DFT results

Tl3CdNp2O9 [No. 164] by r2SCAN → net spin moment (with spin-orbit coupling) 0.94 μB per formula unit
Ti10AlSb5 [No. 97] by r2SCAN → net spin moment (with spin-orbit coupling) 0.92 μB per formula unit
TaFe3 [R3m] by r2SCAN → net spin moment (with spin-orbit coupling) 6.54 μB per formula unit
Ni21Sn2B6 [No. 225] by r2SCAN → net spin moment (with spin-orbit coupling) 1.70 μB per formula unit
Ba3ScSn2O9 [No. 164] by r2SCAN → net spin moment (with spin-orbit coupling) 1.00 μB per formula unit
La3YBi2 [No. 115] by r²SCAN+rVV10 → net spin moment (with spin-orbit coupling) 0.64 μB per formula unit
V4AuC2As [P-6m2] by r2SCAN → net spin moment (with spin-orbit coupling) 0.35 μB per formula unit
Y5HfZn6 [No. 71] by r2SCAN → net spin moment (with spin-orbit coupling) 0.00 μB per formula unit